Crystal & Space group & Functional & Result \\
\hline
Pb2PtBr8 & C2/m & r2SCAN+rVV10 & volume of the conventional unit cell 706.6 Å³; number of atoms in the cell 22 \\
CuGaOSe & P3m1 & PBEsol & unit-cell volume (Z = 1) 64.49 Å³; volume per atom 16.12 Å³ \\
BaLu2O4 & Pnma & r2SCAN & volume of the unit cell 415.0 Å³; number of formula units Z 4 \\
NaSnP & P63mc & optB86b-vdW & cell volume V (6 atoms) 156.6 Å³; volume per atom 26.10 Å³ \\